{"compound": "LaVO₄(001) deposited on PbTi₃O₇(001)", "method": "r2SCAN+rVV10", "interface separation energy [J m⁻²]": 1.24, "shortest interfacial contact distance [Å]": 1.93, "interface dipole potential step ΔV [eV]": -0.74}
{"compound": "cobalt triantimonide skutterudite", "method": "r2SCAN", "average Bader volume per Co atom [Å^3]": 13.7, "average Bader volume per Sb atom [Å^3]": 26.3}
{"compound": "haidingerite (CaHAsO₄·H₂O)", "system": "interstitial H, in the growth limit that most favours this defect", "method": "r2SCAN+rVV10 with HSE06 band edges", "midgap formation energy [eV]": 0.35}
{"compound": "shandite-type Ni₃In₂Se₂", "system": "biaxially strained by +2% in the (0001) plane, cell otherwise fixed", "method": "PBEsol+DMFT", "maximum dynamically screened moment of a d shell in the paramagnetic state [Bohr magnetons]": 0.088, "largest instantaneous d-shell magnetic moment [Bohr magnetons]": 0.985, "quasiparticle mass renormalization": 1.335}
{"compound": "Sc₄PtTe", "space_group": "Pnma, no. 62", "method": "r2SCAN", "root-mean-square Fermi speed ⟨v_F²⟩^(1/2) [10⁵ m/s]": 2.34, "plasma frequency ωp along a [eV]": 1.01, "plasma frequency for light polarized along b [eV]": 3.48, "c-axis plasma frequency [eV]": 1.03}
{"compound": "Ba2TcO4", "space_group": "I4/mmm", "method": "r2SCAN shifted to the HSE06 gap", "n⊥c (λ = 589 nm)": 2.47, "RI at 589 nm (along c)": 2.24}
{"compound": "CaB₂SiO₆", "space_group": "R-3, no. 148", "system": "+1% (11-20) biaxial strain", "method": "PBEsol", "lowest optical phonon frequency at Γ (imaginary shown as negative) [cm^-1]": 180.9, "ε∞ (isotropic average)": 3.176, "zero-frequency electronic refractive index (directional average)": 1.782}
{"compound": "manganese hexafluorotitanate", "space_group": "Fm-3m, no. 225", "system": "+1% uniaxial deformation along [111]", "method": "PBEsol", "net spin moment [μ_B/atom]": 0.6}
{"compound": "Ti₆PdPt", "space_group": "Pm-3, no. 200", "system": "+1.5% (110) biaxial strain", "method": "EAM (force field)", "lowest optical phonon frequency at Γ (imaginary shown as negative) [cm^-1]": 72.03}
{"compound": "Ta₅W₄Mo", "space_group": "P4/mmm, no. 123", "method": "r2SCAN", "11 component of the elastic stiffness tensor in Voigt notation [GPa]": 375, "12 component of the elastic stiffness tensor in Voigt notation [GPa]": 196, "13 component of the elastic stiffness tensor in Voigt notation [GPa]": 191, "33 component of the elastic stiffness tensor in Voigt notation [GPa]": 369, "44 component of the elastic stiffness tensor in Voigt notation [GPa]": 62.7, "66 component of the elastic stiffness tensor in Voigt notation [GPa]": 62.8}
{"compound": "AgZnInSe₃", "space_group": "Cm, no. 8", "method": "HSE06", "volume per atom [Å^3/atom]": 26}
{"compound": "CrBrI₂", "space_group": "Amm2, no. 38", "method": "HSE06", "remark": "not the ground state; doubtful", "harmonic mean of the directional hole effective masses [m_e]": 1.152}